According to r2SCAN meta-GGA, Cu<sub>2</sub>AsS<sub>3</sub> (space group Cc) has an atomic volume of 18.7 Å³ per atom.